Calculated properties

Task: estimate the DFT-HSE06 result for GaAl2Zn3Au3Hf3 (P-1).
Answer: density of states within about 0.4 eV of the Fermi level 0.368 states/eV per atom

Task: estimate the DFT-PBEsol result for LiMg3La2Pd4 (C222).
Answer: density of states within about 0.4 eV of the Fermi level 0.489 states/eV per atom, shear modulus (Hill average) 18.72 GPa, Young's modulus (Hill average) 51.55 GPa, highest zone-centre vibration of the computed cell 372.4 cm⁻¹, energy of mixing from Mg2LaPd2 and Li2LaPd2 in the I4/mmm structure -4.765 meV/atom and Poisson's ratio (Hill average) 0.377

Task: estimate the DFT-HSE06 result for Va_S× (next to 6 Sc) in HfSc3C2S2 (P3m1) (32-atom cell).
Answer: density of states within about 0.4 eV of the Fermi level 0.255 states/eV per atom

Task: estimate the HISS result for AgYGe (P63/mmc).
Answer: density of states within about 0.4 eV of the Fermi level 0.203 states/eV per atom

Q: What does DFT-PBEsol give for Cr substituting for Mn in Hf3Mn2Ir (P4/mmm) (1 in 8)?
A: The density of states within about 0.4 eV of the Fermi level is 0.805 states/eV per atom, the spin polarisation near the Fermi level is -27.62 %, the net spin moment of the cell is 3.291 μB and the largest spin moment on one atom is 1.545 μB.

Q: What does HISS give for Ni2UP2 (I4/mmm)?
A: The density of states within about 0.4 eV of the Fermi level is 0.307 states/eV per atom, the spin polarisation near the Fermi level is 18.44 % and the largest spin moment on one atom is 2.019 μB.

Q: What does DFT-r2SCAN give for Zn6NiMn (I4/mmm) (at 6 GPa)?
A: The density of states within about 0.4 eV of the Fermi level is 0.321 states/eV per atom and the largest spin moment on one atom is 3.236 μB.

Task: estimate the optB86b-vdW result for In5Si (P2/m).
Answer: density of states within about 0.4 eV of the Fermi level 0.491 states/eV per atom

Task: estimate the optB88-vdW result for Bi_Ge (next to 4 Mo and 2 Ni) in MoNi2Ge3 (Pmc21) (1 in 12).
Answer: density of states within about 0.4 eV of the Fermi level 0.368 states/eV per atom

Q: What does MS-B86bl give for Pd_Cu in Cu4HfMg (F-43m) (1 in 16)?
A: The density of states within about 0.4 eV of the Fermi level is 0.454 states/eV per atom.

Q: What does DFT-PBEsol give for Va_Rh× in RhIr7 (Fm-3m) (32-atom cell)?
A: The density of states within about 0.4 eV of the Fermi level is 1.041 states/eV per atom.

Q: What does DFT-HSE06 give for A15 Mo3Ge (Pm-3n)?
A: The density of states within about 0.4 eV of the Fermi level is 0.400 states/eV per atom.

Q: What does DFT-r2SCAN give for Va_La× in RuLaCa2Sr (P4/mmm) (30-atom cell)?
A: The density of states within about 0.4 eV of the Fermi level is 0.845 states/eV per atom.

Q: What does DFT-HSE06 give for Ag6NbZr (Amm2)?
A: The density of states within about 0.4 eV of the Fermi level is 0.500 states/eV per atom.

Task: estimate the SOGGA result for W_In in B1 indium phosphide (25% W).
Answer: density of states within about 0.4 eV of the Fermi level 0.593 states/eV per atom

Q: What does MS-B86bl give for Ga2InNi3Fe3Nb3 (Imm2)?
A: The density of states within about 0.4 eV of the Fermi level is 0.404 states/eV per atom, the spin polarisation near the Fermi level is 19.99 % and the largest spin moment on one atom is 1.449 μB.